First-principles data

1. CeTeCl [Pnma, #62]: r²SCAN+rVV10 ΔE_hull 0.0 meV/atom, cohesive energy (E_coh) 4.95 eV per atom, crystallographic density Dx 6.09 g/cm3, formation energy with SOC -2.219 eV per atom
2. Fe8LaCa3As8 [P222, #16]: DFT (r2SCAN) maximum on-site magnetic moment 2.85 Bohr magnetons, μ0M 0.00 T, unsigned degree of spin polarisation at EF 0.00 %, ferromagnetic stabilization energy relative to the lowest competing magnetic order -115 meV per magnetic atom